DFT results

- NaCl(100)/InGa3N4(010) [wurtzite (11-20)] stack: r2SCAN+rVV10 work of separation 0.992 J/m², shortest distance across 2.30 Å, interface dipole -1.53 eV
- Co2NiIrGa4 (space group R-3m): r²SCAN states at Fermi level with spin-orbit coupling 0.24 per eV per atom
- orthorhombic Zr2Ga2Al (space group No. 43): r²SCAN electrons per atom (filled shells, Al 3p) 2.2, band centre from the Fermi level (filled shells, Al 3p) -3.29 eV
- B2 PdAl: DFT-LDA density of states within about 0.2 eV of the Fermi level 0.311 states/eV per atom, mean Fermi velocity 10.54 10⁵ m/s
- orthorhombic Mg2BiN (100) surface (space group No. 74): r2SCAN+rVV10 surface energy 0.80 J/m2
- tetragonal Hf2ZrRh3 (space group No. 123): r²SCAN colour CIELAB (L*) 74, colour CIELAB (a*) -1, colour CIELAB (b*) 11, colour CIELAB (C*) 11
- NaLaIn2I6 (space group R3), -1.5% uniaxial strain along [0001]: r²SCAN volume 45.1 Å³/atom
- orthorhombic SrRh2Sn4 (space group No. 62): r²SCAN states at the Fermi level 0.31 per eV per atom